Calculated properties

We ran r2SCAN+rVV10 on P-4m2 Si3Ge (110) [diamond structure (100)] on top of I4_1/amd In2S3 (001) and found that its shortest interatomic distance across the interface is 2.16 angstrom and its interfacial dipole shift is -0.406 eV.
When Im-3m Li(100) on Fm-3m Na2Se(111) is calculated with r2SCAN+rVV10, the shortest interatomic distance across the interface is 2.52 angstrom and the interfacial dipole shift is 1.42 eV.
We ran r2SCAN+rVV10 on P6/mmm HfB2 (10-11) on top of Fm-3m MgO (100) and found that its shortest interatomic distance across the interface is 2.28 angstrom and its interfacial dipole shift is 1.81 eV.
We ran r2SCAN+rVV10 on Pm-3n Cr3Si (100) on top of P4_32_12 ZnP2 (001) and found that its shortest interatomic distance across the interface is 2.28 angstrom and its interfacial dipole shift is -0.09 eV.
When Fm-3m Ag (100) on top of Fd-3m Ge (100) is calculated with r2SCAN+rVV10, the shortest interatomic distance across the interface is 2.66 angstrom and the interfacial dipole shift is -0.27 eV.
When Im-3m Mo (111) on top of R-3m SrUO4 (01-12) is calculated with r2SCAN+rVV10, the shortest interatomic distance across the interface is 1.96 angstrom and the interfacial dipole shift is -0.16 eV.
When Fd-3m ZnAl2O4 (111) on top of P6_3/mmc MoSe2 (0001) is calculated with r2SCAN+rVV10, the shortest interatomic distance across the interface is 2.38 angstrom.
When Fm-3m LaSe (100) on top of Pm-3m TlCl (100) is calculated with r2SCAN+rVV10, the shortest interatomic distance across the interface is 2.79 angstrom.
We ran r2SCAN+rVV10 on P4_12_12 Ti5Si4 (001) on top of P4_2/m PdS (100) and found that its shortest interatomic distance across the interface is 2.32 angstrom and its interfacial dipole shift is -1.56 eV.
When R-3m Sb (01-15) on top of Cc Ga2Se3 (010) is calculated with r2SCAN+rVV10, the shortest interatomic distance across the interface is 2.76 angstrom and the interfacial dipole shift is -0.77 eV.
When Fm-3m Au(111) on R-3m NiBr2(0001), fit 2 is calculated with r2SCAN+rVV10, the shortest interatomic distance across the interface is 3.13 angstrom and the interfacial dipole shift is 0.173 eV.
When P6_3/mmc Hf (10-11) on top of Fm-3m PbSe (100) is calculated with r2SCAN+rVV10, the shortest interatomic distance across the interface is 2.65 angstrom and the interfacial dipole shift is -0.47 eV.
When P-62m Pd2Si (11-21) on top of Cmc2_1 Mg2PN3 (100) is calculated with r2SCAN+rVV10, the shortest interatomic distance across the interface is 1.79 angstrom and the interfacial dipole shift is 2.26 eV.
When P-62m TaN (11-20) on top of C2/m SrBi2O4 (100) is calculated with r2SCAN+rVV10, the shortest interatomic distance across the interface is 3.17 angstrom.
When C2/m TaAs2(20-1) on I4/mmm Sr2ZnN2(110) is calculated with r2SCAN+rVV10, the shortest interatomic distance across the interface is 2.02 angstrom and the interfacial dipole shift is 3.07 eV.
When P6_3/mmc MoTe2 (0001) on top of Fd-3m C (100) is calculated with r2SCAN+rVV10, the shortest interatomic distance across the interface is 2.33 angstrom.
When P-3m1 PtSe2(0001) on R-3m SnSb2Te4(0001) is calculated with r2SCAN+rVV10, the shortest interatomic distance across the interface is 3.46 angstrom and the interfacial dipole shift is 0.28 eV.
We ran r2SCAN+rVV10 on I4/mmm WSi2(001) on Cmce P(010) and found that its shortest interatomic distance across the interface is 2.25 angstrom and its interfacial dipole shift is -0.10 eV.
We ran r2SCAN+rVV10 on F-43m GaSb(100) on P-4m2 InGaSb2(001) [zincblende (100)], fit 4 and found that its shortest interatomic distance across the interface is 2.67 angstrom.
When Pm-3m MgAg (111) on top of Pnma BaSi2O5 (100) is calculated with r2SCAN+rVV10, the shortest interatomic distance across the interface is 1.97 angstrom and the interfacial dipole shift is 2.88 eV.
We ran r2SCAN+rVV10 on P4/mmm NbRu (101) on top of Cmcm BaZnOS (110) and found that its shortest interatomic distance across the interface is 1.90 angstrom and its interfacial dipole shift is 1.06 eV.
We ran r2SCAN+rVV10 on I4/mmm Mn3Ga(001) on F-43m AlSb(100) and found that its shortest interatomic distance across the interface is 2.51 angstrom and its interfacial dipole shift is -0.26 eV.
When Cmcm ScGe2 (010) on top of I4/mmm Ba2SnO4 (001) is calculated with r2SCAN+rVV10, the shortest interatomic distance across the interface is 1.83 angstrom and the interfacial dipole shift is 1.33 eV.
We ran r2SCAN+rVV10 on Pm-3m PrMg (110) on top of P4mm PbTiO3 (100) and found that its shortest interatomic distance across the interface is 2.06 angstrom and its interfacial dipole shift is -0.0190 eV.